Simulation summary

Calculations on CuPd$_8$V$_2$ (C2/m) with r²SCAN yield an atomic volume of 14 A^3/atom.